When GaIn3N4 [Cm, No. 8] is calculated with r2SCAN meta-GGA, the temperature coefficient of the conduction band edge at 300 K (fixed lattice) is -0.06 meV/K, the CBM ZPR (fixed lattice) is -28 meV and the conduction band edge shift at 300 K (fixed lattice) is -39 meV.